First-principles data

crystal  space group  theory  result
monoclinic C<sub>5</sub>NbTi<sub>5</sub>  No. 12  r2SCAN  conventional cell volume (Z = 2) 247.9 Å³
Th4N4Br3Cl  I4mm  PBEsol  unit cell volume (24 atoms) 482.9 Å³
hexagonal B<sub>2</sub>Ni<sub>13</sub>Y<sub>3</sub>  No. 191  PBE  volume of the unit cell (18 atoms) 232.0 Å³
cubic CCuGa  No. 216  r2SCAN  unit cell volume (12 atoms) 132.6 Å³